Computed values

When KZn2HP2O8 (No. 2) is calculated with r²SCAN, the highest longitudinal-optic (LO) polar mode frequency is 3102 1/cm.

When calcium pyrovanadate (Ca2V2O7) (No. 2) is calculated with r²SCAN, the highest longitudinal-optic (LO) polar mode frequency is 992 1/cm.

We ran r²SCAN on aluminium fluoride (AlF3) (No. 204) and found that its highest longitudinal-optic (LO) polar mode frequency is 807 1/cm.